Computed values

Formula & Space group & Theory & Curie–Weiss θ [K] \\
\hline
LaMoO$_4$ & I4$_1$/a & r²SCAN+U & 10 \\
CaMnO$_2$ & R$\bar{3}$m & r²SCAN+U & -62 \\